DFT results

Sc2Fe2C3 in C2/m
functional: DFT (r2SCAN)
elastic stiffness constant C46: -13.2 GPa

YBi2O4Cl in P4/mmm
functional: r2SCAN + SOC
intrinsic carrier density at 900 K: 2.4e+15 cm^-3

RbLiPb2S3 in Cm
functional: DFT (PBEsol)
average distance from the Rb site to its 4 nearest neighbors: 3.183 Å

ordered RuGa0.75Al0.25 in Pmmm
functional: DFT (r2SCAN)
orbital-resolved DOS at EF for Ru 4d (eV⁻¹ per Ru atom): 1.48
orbital-resolved DOS at EF for Ga 4s (eV⁻¹ per Ga atom): 0.008
orbital-resolved DOS at EF for Ga 4p (eV⁻¹ per Ga atom): 0.13
orbital-resolved DOS at EF for Al 3p (eV⁻¹ per Al atom): 0.14

fcc Pt(100) covered by monoclinic Al2O3(100)
functional: r2SCAN+rVV10
remark: this method missed its lab check
out-of-plane static dielectric constant of the film material (bulk value): 8.03
bulk electronic dielectric constant of the film material normal to the interface: 3.01

AlZrSc5Sn in Amm2
functional: DFT (r2SCAN)
ΔHf: -0.4 eV atom⁻¹

Ni3P, film, in (001) orientation,, roughly 10 angstroms thick
functional: PBEsol+DMFT
maximum PM-phase persistent d-shell moment: 0.101 Bohr magnetons
largest instantaneous d-electron local moment: 0.994 Bohr magnetons
QP mass enhancement: 1.415

RbTlAl2Br8 in R-3
functional: r2SCAN+rVV10
EFG Vzz (Al): -0.30 ×10²¹ V/m²
asymmetry parameter of the electric field gradient at Al: 0.00
magnitude of CQ(Al): 1.05 MHz
highest pure quadrupole resonance frequency of aluminum: 0.315 MHz

InGaZnO4 in P2/m, Li_Zn–N_O pair, ordered alloy structure
functional: PBE0
remark: Li_Zn–N_O(+4) has rearranged away from the named sites; Li_Zn–N_O(+4) may not be converged
E(+4/+3) - E_VBM: 1.04 eV

AgGaS2 in Pna2_1, Sb_S (site 2 of 2), 1/16 substitution
functional: DFT (PBEsol)
cell spin magnetic moment: 1 Bohr magnetons
largest local magnetic moment (spin contribution): 0.218 Bohr magnetons

RuRh16Pt7(10-1) slab in Cm
functional: DFT (r2SCAN)
surface energy σ: 2.6 J/m^2

Cs4InAsCl12 in P4/mmm
functional: r2SCAN+rVV10
average Bader volume of Cs: 35.2 Å^3
average Bader volume of In: 13.5 Å^3
average Bader volume of As: 9.7 Å^3
average Bader volume of Cl: 30.4 Å^3

Mg2Ir5GeB2 in P4/mbm, neutral B vacancy, B-rich
functional: DFT (r2SCAN)
formation energy: 1.4 eV

RbNiH3 in P6_3/mmc
functional: DFT (r2SCAN)
calculated smallest direct gap: 1.21 eV

TaVCu6Zn4 in I4/mmm
functional: DFT (PBEsol)
lowest zone-center optical phonon frequency (negative if imaginary): 86.23 cm^-1

Hf2NbRu5B2 in P4/mbm
functional: DFT (r2SCAN)
orbital-resolved DOS at EF for Hf 5d (eV⁻¹ per Hf atom): 0.24
orbital-resolved DOS at EF for Nb 4d (eV⁻¹ per Nb atom): 0.19
orbital-resolved DOS at EF for Ru 4d (eV⁻¹ per Ru atom): 0.28
orbital-resolved DOS at EF for B 2p (eV⁻¹ per B atom): 0.14